Computed values

Crystal & Space group & Case & Method & Result \\
\hline
CdI2-type CaI$_{2}$ & - & free-standing 2D crystal, number of layers: 1 & r2SCAN+D3(BJ)-ATM & cleaving energy 0.14 J m-2 \\
FeCo6 & R-3m & - & r²SCAN & magnetic moment 2.05 μB per atom \\